Simulation summary

- hexagonal GdWP (P-62m): r2SCAN crystallographic density Dx 11.25 g/cc, E_compound − E_competing phases 680 meV/atom, cohesion energy 5.64 eV/atom, Fermi-level density of states 0.57 per eV per atom